LuPa2O6 (Immm) was studied in r2SCAN, where its intraband plasma frequency equals 1.34 eV, its root mean square (RMS) electron velocity on the Fermi surface equals 1.67 ×10⁵ m/s, its figure of merit ρ0λ equals 47.0 ×10⁻¹⁶ Ω m², its smallest intraband plasma frequency equals 0.90 eV, its maximum plasma frequency equals 1.84 eV and its product of resistivity and electron mean free path along the most favourable axis equals 25.4 ×10⁻¹⁶ Ω m².
RbAgI3 (Cmc21) was studied in r2SCAN+rVV10, where its intraband plasma frequency equals 2.94 eV, its root mean square (RMS) electron velocity on the Fermi surface equals 11.5 ×10⁵ m/s, its figure of merit ρ0λ equals 65.2 ×10⁻¹⁶ Ω m², its smallest intraband plasma frequency equals 0.10 eV, its maximum plasma frequency equals 5.09 eV and its product of resistivity and electron mean free path along the most favourable axis equals 21.8 ×10⁻¹⁶ Ω m².
Within r2SCAN, YbRh (Pm-3m) is found to have an intraband plasma frequency of 4.87 eV, a root mean square (RMS) electron velocity on the Fermi surface of 2.91 ×10⁵ m/s, a figure of merit ρ0λ of 10.3 ×10⁻¹⁶ Ω m² and a spin polarisation of the current of 49 %.
Y3BiTe2 (Immm) was studied in r2SCAN+rVV10, where its intraband plasma frequency equals 4.67 eV, its root mean square (RMS) electron velocity on the Fermi surface equals 7.24 ×10⁵ m/s, its figure of merit ρ0λ equals 17.0 ×10⁻¹⁶ Ω m², its smallest intraband plasma frequency equals 4.42 eV, its maximum plasma frequency equals 4.92 eV and its product of resistivity and electron mean free path along the most favourable axis equals 15.9 ×10⁻¹⁶ Ω m².
Within r2SCAN, MgPd6Cu2 (P-3m1) is found to have an intraband plasma frequency of 4.06 eV, a root mean square (RMS) electron velocity on the Fermi surface of 3.19 ×10⁵ m/s, a figure of merit ρ0λ of 13.8 ×10⁻¹⁶ Ω m², a smallest intraband plasma frequency of 3.66 eV, a maximum plasma frequency of 4.75 eV and a product of resistivity and electron mean free path along the most favourable axis of 11.2 ×10⁻¹⁶ Ω m².
Within r2SCAN, V5Cr4Mn (P4/mmm) is found to have an intraband plasma frequency of 5.13 eV, a root mean square (RMS) electron velocity on the Fermi surface of 4.01 ×10⁵ m/s, a figure of merit ρ0λ of 8.23 ×10⁻¹⁶ Ω m², a smallest intraband plasma frequency of 4.03 eV, a maximum plasma frequency of 5.61 eV and a product of resistivity and electron mean free path along the most favourable axis of 6.85 ×10⁻¹⁶ Ω m².
Within r2SCAN, Sm2Mn2Fe15 (R-3m) is found to have an intraband plasma frequency of 3.05 eV, a root mean square (RMS) electron velocity on the Fermi surface of 2.44 ×10⁵ m/s, a figure of merit ρ0λ of 19.7 ×10⁻¹⁶ Ω m², a smallest intraband plasma frequency of 2.98 eV, a maximum plasma frequency of 3.20 eV and a product of resistivity and electron mean free path along the most favourable axis of 16.8 ×10⁻¹⁶ Ω m².
Within r2SCAN, Mg4PtAu (P4/mmm) is found to have an intraband plasma frequency of 6.27 eV, a root mean square (RMS) electron velocity on the Fermi surface of 9.44 ×10⁵ m/s, a figure of merit ρ0λ of 12.9 ×10⁻¹⁶ Ω m², a smallest intraband plasma frequency of 6.25 eV, a maximum plasma frequency of 6.28 eV and a product of resistivity and electron mean free path along the most favourable axis of 12.6 ×10⁻¹⁶ Ω m².
Sr2Au2In (P4/mbm) was studied in r2SCAN, where its intraband plasma frequency equals 4.40 eV, its root mean square (RMS) electron velocity on the Fermi surface equals 5.60 ×10⁵ m/s, its figure of merit ρ0λ equals 16.2 ×10⁻¹⁶ Ω m², its smallest intraband plasma frequency equals 4.14 eV, its maximum plasma frequency equals 4.53 eV and its product of resistivity and electron mean free path along the most favourable axis equals 15.4 ×10⁻¹⁶ Ω m².
Within r2SCAN, CaCu2Ga2 (P4/nmm) is found to have an intraband plasma frequency of 5.89 eV, a root mean square (RMS) electron velocity on the Fermi surface of 7.63 ×10⁵ m/s, a figure of merit ρ0λ of 11.3 ×10⁻¹⁶ Ω m², a smallest intraband plasma frequency of 4.36 eV, a maximum plasma frequency of 6.52 eV and a product of resistivity and electron mean free path along the most favourable axis of 9.05 ×10⁻¹⁶ Ω m².
MgPt4Ga2Al (R-3m) was studied in r2SCAN, where its intraband plasma frequency equals 6.39 eV, its root mean square (RMS) electron velocity on the Fermi surface equals 10.4 ×10⁵ m/s, its figure of merit ρ0λ equals 13.0 ×10⁻¹⁶ Ω m², its smallest intraband plasma frequency equals 5.20 eV, its maximum plasma frequency equals 6.90 eV and its product of resistivity and electron mean free path along the most favourable axis equals 11.1 ×10⁻¹⁶ Ω m².
Within r2SCAN, CeCo3B2 (P6/mmm) is found to have an intraband plasma frequency of 2.90 eV, a root mean square (RMS) electron velocity on the Fermi surface of 2.86 ×10⁵ m/s, a figure of merit ρ0λ of 21.1 ×10⁻¹⁶ Ω m², a smallest intraband plasma frequency of 2.24 eV, a maximum plasma frequency of 3.90 eV and a product of resistivity and electron mean free path along the most favourable axis of 12.1 ×10⁻¹⁶ Ω m².
Sn4Se3S2 (C2/m) was studied in r2SCAN+rVV10, where its intraband plasma frequency equals 2.62 eV, its root mean square (RMS) electron velocity on the Fermi surface equals 4.52 ×10⁵ m/s, its figure of merit ρ0λ equals 34.7 ×10⁻¹⁶ Ω m², its smallest intraband plasma frequency equals 2.19 eV, its maximum plasma frequency equals 2.95 eV and its product of resistivity and electron mean free path along the most favourable axis equals 29.1 ×10⁻¹⁶ Ω m².
Sc6PtAl3 (P21/m) was studied in r2SCAN, where its intraband plasma frequency equals 1.80 eV, its root mean square (RMS) electron velocity on the Fermi surface equals 1.76 ×10⁵ m/s, its figure of merit ρ0λ equals 29.2 ×10⁻¹⁶ Ω m², its smallest intraband plasma frequency equals 1.39 eV, its maximum plasma frequency equals 2.23 eV and its product of resistivity and electron mean free path along the most favourable axis equals 19.6 ×10⁻¹⁶ Ω m².
Cu4AuGe (Imma) was studied in r2SCAN, where its intraband plasma frequency equals 6.53 eV, its root mean square (RMS) electron velocity on the Fermi surface equals 8.35 ×10⁵ m/s, its figure of merit ρ0λ equals 10.1 ×10⁻¹⁶ Ω m², its smallest intraband plasma frequency equals 6.23 eV, its maximum plasma frequency equals 6.72 eV and its product of resistivity and electron mean free path along the most favourable axis equals 9.53 ×10⁻¹⁶ Ω m².
Zr2Ni3Ir3 (Pmmm) was studied in r2SCAN, where its intraband plasma frequency equals 4.25 eV, its root mean square (RMS) electron velocity on the Fermi surface equals 4.60 ×10⁵ m/s, its figure of merit ρ0λ equals 13.7 ×10⁻¹⁶ Ω m², its smallest intraband plasma frequency equals 3.34 eV, its maximum plasma frequency equals 4.82 eV and its product of resistivity and electron mean free path along the most favourable axis equals 10.8 ×10⁻¹⁶ Ω m².
Sr5Zn6 (Cmmm) was studied in r2SCAN, where its intraband plasma frequency equals 3.75 eV, its root mean square (RMS) electron velocity on the Fermi surface equals 4.40 ×10⁵ m/s, its figure of merit ρ0λ equals 17.5 ×10⁻¹⁶ Ω m², its smallest intraband plasma frequency equals 2.50 eV, its maximum plasma frequency equals 4.53 eV and its product of resistivity and electron mean free path along the most favourable axis equals 12.6 ×10⁻¹⁶ Ω m².
CuAgSn (F-43m) was studied in r2SCAN, where its intraband plasma frequency equals 8.37 eV, its root mean square (RMS) electron velocity on the Fermi surface equals 12.1 ×10⁵ m/s and its figure of merit ρ0λ equals 8.60 ×10⁻¹⁶ Ω m².
Rh3In3Sn (R-3m) was studied in r2SCAN, where its intraband plasma frequency equals 4.52 eV, its root mean square (RMS) electron velocity on the Fermi surface equals 5.61 ×10⁵ m/s, its figure of merit ρ0λ equals 14.3 ×10⁻¹⁶ Ω m², its smallest intraband plasma frequency equals 4.33 eV, its maximum plasma frequency equals 4.61 eV and its product of resistivity and electron mean free path along the most favourable axis equals 13.8 ×10⁻¹⁶ Ω m².
Within r2SCAN, YTa2Al4 (I4/mmm) is found to have an intraband plasma frequency of 3.92 eV, a root mean square (RMS) electron velocity on the Fermi surface of 5.35 ×10⁵ m/s, a figure of merit ρ0λ of 17.8 ×10⁻¹⁶ Ω m², a smallest intraband plasma frequency of 3.70 eV, a maximum plasma frequency of 4.31 eV and a product of resistivity and electron mean free path along the most favourable axis of 15.1 ×10⁻¹⁶ Ω m².
La6P3SeS2 (C2/m) was studied in r2SCAN+rVV10, where its intraband plasma frequency equals 4.12 eV, its root mean square (RMS) electron velocity on the Fermi surface equals 6.84 ×10⁵ m/s, its figure of merit ρ0λ equals 20.5 ×10⁻¹⁶ Ω m², its smallest intraband plasma frequency equals 3.99 eV, its maximum plasma frequency equals 4.27 eV and its product of resistivity and electron mean free path along the most favourable axis equals 19.6 ×10⁻¹⁶ Ω m².
Within r2SCAN, La2Ni2GeSi (P-6m2) is found to have an intraband plasma frequency of 4.17 eV, a root mean square (RMS) electron velocity on the Fermi surface of 3.70 ×10⁵ m/s, a figure of merit ρ0λ of 12.5 ×10⁻¹⁶ Ω m², a smallest intraband plasma frequency of 2.21 eV, a maximum plasma frequency of 4.86 eV and a product of resistivity and electron mean free path along the most favourable axis of 9.68 ×10⁻¹⁶ Ω m².
Mg14ZnIn (P4/mmm) was studied in r2SCAN, where its intraband plasma frequency equals 7.10 eV, its root mean square (RMS) electron velocity on the Fermi surface equals 10.4 ×10⁵ m/s, its figure of merit ρ0λ equals 10.6 ×10⁻¹⁶ Ω m², its smallest intraband plasma frequency equals 7.07 eV, its maximum plasma frequency equals 7.14 eV and its product of resistivity and electron mean free path along the most favourable axis equals 10.6 ×10⁻¹⁶ Ω m².
Within r2SCAN+rVV10, MgSn4As5 (P3m1) is found to have an intraband plasma frequency of 1.07 eV, a root mean square (RMS) electron velocity on the Fermi surface of 3.46 ×10⁵ m/s, a figure of merit ρ0λ of 155 ×10⁻¹⁶ Ω m², a smallest intraband plasma frequency of 0.13 eV, a maximum plasma frequency of 1.30 eV and a product of resistivity and electron mean free path along the most favourable axis of 104 ×10⁻¹⁶ Ω m².
ZrTi2Ni2Pd2As4 (Pm) was studied in r2SCAN, where its intraband plasma frequency equals 1.08 eV, its root mean square (RMS) electron velocity on the Fermi surface equals 1.77 ×10⁵ m/s, its figure of merit ρ0λ equals 82.1 ×10⁻¹⁶ Ω m², its smallest intraband plasma frequency equals 0.89 eV, its maximum plasma frequency equals 1.19 eV and its product of resistivity and electron mean free path along the most favourable axis equals 69.6 ×10⁻¹⁶ Ω m².
Within r2SCAN, Ca2Pd2Au (C2/c) is found to have an intraband plasma frequency of 3.83 eV, a root mean square (RMS) electron velocity on the Fermi surface of 6.74 ×10⁵ m/s, a figure of merit ρ0λ of 23.1 ×10⁻¹⁶ Ω m², a smallest intraband plasma frequency of 3.61 eV, a maximum plasma frequency of 4.07 eV and a product of resistivity and electron mean free path along the most favourable axis of 20.6 ×10⁻¹⁶ Ω m².
LaPd5Al2 (Immm) was studied in r2SCAN, where its intraband plasma frequency equals 4.23 eV, its root mean square (RMS) electron velocity on the Fermi surface equals 4.94 ×10⁵ m/s, its figure of merit ρ0λ equals 15.2 ×10⁻¹⁶ Ω m², its smallest intraband plasma frequency equals 3.55 eV, its maximum plasma frequency equals 5.14 eV and its product of resistivity and electron mean free path along the most favourable axis equals 11.4 ×10⁻¹⁶ Ω m².
Within r2SCAN+rVV10, InZrS2 (P3m1) is found to have an intraband plasma frequency of 4.22 eV, a root mean square (RMS) electron velocity on the Fermi surface of 5.86 ×10⁵ m/s, a figure of merit ρ0λ of 17.1 ×10⁻¹⁶ Ω m², a smallest intraband plasma frequency of 1.83 eV, a maximum plasma frequency of 5.00 eV and a product of resistivity and electron mean free path along the most favourable axis of 12.3 ×10⁻¹⁶ Ω m².
Within r2SCAN, Sc2MgP2 (P4/mbm) is found to have an intraband plasma frequency of 1.87 eV, a root mean square (RMS) electron velocity on the Fermi surface of 4.64 ×10⁵ m/s, a figure of merit ρ0λ of 67.6 ×10⁻¹⁶ Ω m², a smallest intraband plasma frequency of 1.69 eV, a maximum plasma frequency of 1.96 eV and a product of resistivity and electron mean free path along the most favourable axis of 62.0 ×10⁻¹⁶ Ω m².
Within r2SCAN, Mg5PdAu2 (Pbam) is found to have an intraband plasma frequency of 6.41 eV, a root mean square (RMS) electron velocity on the Fermi surface of 9.28 ×10⁵ m/s, a figure of merit ρ0λ of 11.7 ×10⁻¹⁶ Ω m², a smallest intraband plasma frequency of 6.20 eV, a maximum plasma frequency of 6.62 eV and a product of resistivity and electron mean free path along the most favourable axis of 11.4 ×10⁻¹⁶ Ω m².
Sr2CaPt2 (P4/mbm) was studied in r2SCAN, where its intraband plasma frequency equals 1.52 eV, its root mean square (RMS) electron velocity on the Fermi surface equals 3.62 ×10⁵ m/s, its figure of merit ρ0λ equals 79.7 ×10⁻¹⁶ Ω m², its smallest intraband plasma frequency equals 1.35 eV, its maximum plasma frequency equals 1.60 eV and its product of resistivity and electron mean free path along the most favourable axis equals 77.7 ×10⁻¹⁶ Ω m².
Within r2SCAN, Sr3TiRuO7 (I4mm) is found to have an intraband plasma frequency of 2.04 eV, a root mean square (RMS) electron velocity on the Fermi surface of 4.36 ×10⁵ m/s, a figure of merit ρ0λ of 53.5 ×10⁻¹⁶ Ω m², a smallest intraband plasma frequency of 0.09 eV, a maximum plasma frequency of 2.50 eV and a product of resistivity and electron mean free path along the most favourable axis of 35.7 ×10⁻¹⁶ Ω m².